Simulation summary

r²SCAN gives rhombohedral Rb₆Ti₇Te₁₄ (space group R3̄, rhombohedral) a conventional cell volume (hexagonal axes, Z = 3) of 2623 Å³.

r²SCAN predicts that CuAu-I ordered InGaAs₂ (space group P4̄m2, tetragonal) has a unit cell volume of 102.2 Å³ and a number of formula units Z of 1.

r2SCAN+SOC gives tetragonal LaRu₂GeP (space group I4mm, tetragonal) a unit-cell volume of 179.3 Å³, a number of atoms in the cell of 10 and a volume per atom of 17.93 Å³.

PBEsol gives RaBaSe2 (space group R-3m) a unit-cell volume (hexagonal axes) of 440.7 Å³ and a number of formula units Z of 3.